First-principles data

Calculations on lanthanum platinum zinc nitride (La$_{2}$PtZnN) [P4/mmm, no. 123] with PBEsol yield a unit cell volume of 100.1 Å³, a number of atoms in the cell of 5 and a volume per atom of 20.02 Å³.